Computed values

Calculations on KInGaAlS4 [C2/c] with HSEsol yield a cell volume of 1557 Å³ and a number of formula units Z of 8.
With SCAN, we obtain for NbSi2C3 [I-4m2] a cell volume of 139.9 Å³ and a number of atoms in the cell of 12.
Calculations on BaSb2Bi [C2/m] with r²SCAN+D3(BJ)-ATM yield a cell volume of 586.3 Å³ and a number of formula units Z of 4.
Calculations on ScNiO3 [P4mm] with GGA-PBEsol yield a cell volume (Z = 1) of 52.32 Å³.
With r²SCAN+rVV10, we obtain for Pb2GeS4 [P21] a cell volume (Z = 2) of 352.2 Å³.
Calculations on NaCl-type strontium telluride with r²SCAN+D4 yield a cell volume of 298.1 Å³, a number of formula units Z of 4 and a volume per atom of 37.26 Å³.
Calculations on La3Sb2P [Fddd] with r²SCAN+rVV10 yield a cell volume (96 atoms) of 3100 Å³.
With r²SCAN, we obtain for Mn7Ir [I4/mmm] (remark: doubtful) a cell volume of 229.1 Å³ and a number of atoms in the cell of 16.
With rVV10, we obtain for C8H8BrNO2 [P21] a cell volume (Z = 2) of 409.8 Å³ and a volume per atom of 10.24 Å³.
Calculations on K3MgNi2F9 [P4/mmm] with PBE+U yield a cell volume of 200.9 Å³, a number of formula units Z of 1 and a volume per atom of 13.39 Å³.
With r²SCAN+U, we obtain for CoTiAs2O6 [P42/n] a cell volume of 1381 Å³ and a number of formula units Z of 8.
Calculations on TiTaSi4 [F222] with r²SCAN yield a cell volume of 341.2 Å³, a number of formula units Z of 4 and a volume per atom of 14.22 Å³.
Calculations on Au2As [Immm] with DFT-LDA yield a cell volume of 113.8 Å³ and a number of atoms in the cell of 6.
Calculations on antiperovskite Mn3HgN with MS2 (remark: not the ground state) yield a cell volume (5 atoms) of 64.89 Å³.
With PET-OMat-S (machine-learned potential), we obtain for Zn3In2O6 [R3m] a cell volume (hexagonal axes, 33 atoms) of 438.8 Å³.
With HSE, we obtain for K2TlVSe4 [I-42m] a cell volume of 500.8 Å³, a number of formula units Z of 2 and a volume per atom of 31.30 Å³.
Calculations on Ag2CdGeTe2Se2 [C2] with BLYP+D3(BJ) yield a cell volume (16 atoms) of 448.6 Å³.
Calculations on CoAl8 [I4/mmm] with BEEF-vdW yield a cell volume of 273.1 Å³, a number of formula units Z of 2 and a volume per atom of 15.17 Å³.
Calculations on MnP-type zirconium monotelluride with PET-OMat-S (machine-learned potential) yield a cell volume (8 atoms) of 197.2 Å³.
Calculations on Sn6Se2TeS3 [C2] with HSE (remark: doubtful: the cells may differ in a second way, such as a distortion that only some of them made, so their differences needn't come from the stated change) yield a cell volume (Z = 2) of 657.0 Å³ and a volume per atom of 27.37 Å³.
With GGA-PBEsol, we obtain for Ta2FeCo2 [Immm] a cell volume of 133.2 Å³ and a number of formula units Z of 2.
With r²SCAN+rVV10, we obtain for MgHg2CdSe4 [I-42m] a cell volume of 448.8 Å³, a number of formula units Z of 2 and a volume per atom of 28.05 Å³.
Calculations on Pb2LuNbO6 [R3] with r²SCAN yield a cell volume (hexagonal axes) of 431.1 Å³, a number of formula units Z of 3 and a volume per atom of 14.37 Å³.
With GGA-PBE, we obtain for G-phase Sc6Co16Si7 a cell volume of 1476 Å³ and a number of atoms in the cell of 116.
With r²SCAN+D3(BJ)-ATM, we obtain for HfTa2W3C6 [P4/mmm] a cell volume (Z = 1) of 130.1 Å³.
With DFT-LDA, we obtain for Al2B3N4P [Cm] a cell volume of 214.3 Å³ and a number of atoms in the cell of 20.
With r²SCAN, we obtain for Au4CuIn [F-43m] a cell volume (Z = 4) of 459.0 Å³.
With r²SCAN, we obtain for Ba3GaO5 [I4/mcm] a cell volume (Z = 4) of 619.2 Å³.
Calculations on tetragonal SrHfO3 [I4/mcm] with GGA-PBEsol yield a cell volume (Z = 4) of 267.6 Å³.
With r²SCAN, we obtain for BaPbHf2(BO3)4 [R-3c] a cell volume (hexagonal axes, 120 atoms) of 1519 Å³.
Calculations on NaLi2AcSb2 [P-3m1] with GGA-PBEsol yield a cell volume (Z = 1) of 151.0 Å³.
Calculations on Zr2Be2In [P4/mbm] with r²SCAN yield a cell volume of 167.3 Å³, a number of atoms in the cell of 10 and a volume per atom of 16.73 Å³.